DFT results

Task: estimate the DFT-r2SCAN result for Zn5Hf (space group Cmmm, orthorhombic).
Answer: cell volume (12 atoms) 184.3 Å³

Q: What does DFT-r2SCAN give for barium magnesium tetrafluoride (space group Cmc21, orthorhombic)?
A: The cell volume is 347.3 Å³, the number of atoms in the cell is 24 and the volume per atom is 14.47 Å³.

Q: What does r²SCAN+rVV10 give for Ir2PtCs2Te6 (space group P-31m, trigonal)?
A: The cell volume (Z = 1) is 365.0 Å³.

Task: estimate the DFT-PBEsol result for Al2AsSb (space group Cm, monoclinic).
Answer: cell volume 163.0 Å³, number of formula units Z 2 and volume per atom 20.38 Å³

Q: What does MS0 give for CoTi5Si2 (space group P-4m2, tetragonal)?
A: The cell volume is 115.5 Å³, the number of atoms in the cell is 8 and the volume per atom is 14.44 Å³.

Task: estimate the DFT-r2SCAN result for B2 CdY (space group Pm-3m, cubic).
Answer: cell volume (Z = 1) 52.20 Å³

Task: estimate the DFT-PBE result for AlInPt (space group F-43m, cubic).
Answer: cell volume 241.5 Å³ and number of formula units Z 4

Q: What does PBE0-1/3 give for Li2NiO2 (space group P-3m1)?
A: The cell volume is 40.96 Å³ and the number of formula units Z is 1.

Q: What does DFT-r2SCAN give for MgCa2NSb (space group P4/mmm, tetragonal)?
A: The cell volume is 103.8 Å³, the number of formula units Z is 1 and the volume per atom is 20.76 Å³.

Q: What does DFT-PBEsol give for Al3Zn5Cu2Ni8Ta2 (space group R3m, rhombohedral)?
A: The cell volume (hexagonal axes, Z = 3) is 739.8 Å³.

Q: What does PBEsol+D3(BJ) give for BaMgZnGa2 (space group I-4m2)?
A: The cell volume (10 atoms) is 219.4 Å³.

Task: estimate the PET-OMAD-S+D3(BJ) (machine-learned potential) result for PNO (space group Cc, monoclinic).
Answer: cell volume 147.3 Å³, number of atoms in the cell 12 and volume per atom 12.27 Å³

Q: What does OFR2 give for Hf2RuN3 (space group I4/mmm)?
A: The cell volume (12 atoms) is 132.2 Å³.

Task: estimate the PET-OMat-S (machine-learned potential) result for InHg2AgSe3S (space group Cm, monoclinic).
Answer: cell volume 463.5 Å³ and number of atoms in the cell 16

Task: estimate the DFT-r2SCAN result for Sr3PuRe2N8 (space group P-3m1).
Answer: cell volume 230.9 Å³, number of atoms in the cell 14 and volume per atom 16.49 Å³

Q: What does PBE+U give for Zn11Nd2Eu (space group Immm, orthorhombic)?
A: The cell volume (Z = 2) is 541.0 Å³.

Task: estimate the DFT-r2SCAN result for BeSn(BO3)2 (space group R-3).
Answer: cell volume (hexagonal axes, 30 atoms) 254.1 Å³ and volume per atom 8.470 Å³

Q: What does DFT-r2SCAN give for Sr3La3CoPd5As6 (space group P31m)?
A: The cell volume (18 atoms) is 412.4 Å³.

Task: estimate the PET-OMat-S (machine-learned potential) result for LuLiTe2 (space group P3m1, trigonal).
Answer: cell volume (4 atoms) 122.7 Å³

Q: What does r²SCAN+rVV10 give for RaGe2Br6 (space group P4/mmm, tetragonal)?
A: The cell volume is 323.1 Å³ and the number of formula units Z is 1.

Task: estimate the DFT-PBEsol result for SnTa3O8 (space group P2, monoclinic).
Answer: cell volume (Z = 1) 152.2 Å³

Q: What does DFT-PBEsol give for SnNi2Sb (space group P-6m2, hexagonal)?
A: The cell volume (Z = 1) is 66.90 Å³.

Q: What does DFT-PBEsol give for ZnHgCdSe3 (space group Cm, monoclinic)?
A: The cell volume is 632.7 Å³ and the number of formula units Z is 4.

Task: estimate the DFT-r2SCAN result for Al2Ga4Sr (space group Immm, orthorhombic).
Answer: cell volume (14 atoms) 290.5 Å³